Formula, Space group, Case, Theory, Result
Sn3TeS3Se2, P3m1, -, rVV10, E_f -0.3 eV atom⁻¹
orthorhombic chromium antimonate, "Cmmm, no. 65", start: r²SCAN, spin-polarised G₀W₀@r2SCAN, r²SCAN-based G₀W₀ offset of the lowest unoccupied d level above the conduction band edge 0.02 eV
tetragonal O10Pd3V2, "P42/mnm, no. 136", -, r2SCAN+rVV10, mass density 6.30 g/cm3; signed distance to the hull of all other phases (positive above) 55 meV/atom; E_coh per atom 4.85 eV atom⁻¹; density of states at the Fermi level 0.14 per eV per atom
orthorhombic YZn10Zr, "Pmmm, no. 47", -, r2SCAN, "plasma frequency 3.77 eV; root mean square (RMS) electron velocity on the Fermi surface 5.52 ×10⁵ m/s; ρ0λ product 20.9 ×10⁻¹⁶ Ω m²; min. plasma freq. 3.57 eV; ωp,max 3.91 eV; ρλ product along the best axis 19.3 ×10⁻¹⁶ Ω m²"
Y5Mo2O12, C2, -, r2SCAN+U, energy above the hull (EAH) 0.0 meV/atom; mass density 5.48 g/cm3
Sr5(BO3)3Br, C2221, -, r2SCAN, n(B 2p) per atom summed over filled states 1.0; normalized first moment of the occupied B 2p projected density of states about the VBM -3.99 eV; n(O 2p) per atom summed over filled states 5.1; normalized first moment of the occupied O 2p projected density of states about the VBM -2.34 eV; n(Br 4p) per atom summed over filled states 5.7; normalized first moment of the occupied Br 4p projected density of states about the VBM -2.20 eV
CuInZrS3, Cmcm, -, r2SCAN, C11 115 GPa; C12 20.0 GPa; C13 15.3 GPa; C22 54.1 GPa; C23 15.3 GPa; C33 140 GPa
orthorhombic B3Ba3BrO9Pb2, "C2221, no. 20", -, r2SCAN, closest B–O contact distance 1.38 Å; closest Pb–O contact distance 2.30 Å; closest Ba–O contact distance 2.63 Å; closest Pb–Br contact distance 3.19 Å